Calculated properties

compound; theory; result
MnP-type PtSi(011) covered by Pb(001); r2SCAN+rVV10; "interfacial cleavage energy 1.30 J m⁻²; Wad (capped at 2γ_metal) 0.93 J m⁻²; contact angle 0 degrees; interfacial distance 2.21 angstrom"
Fm-3m MgS(100) on P4mm PbTiO3(100); r2SCAN+rVV10; "work of separation (WoS) 0.694 J m⁻²; shortest nearest-neighbor distance across the interface 2.09 angstrom; interfacial dipole energy 0.476 eV"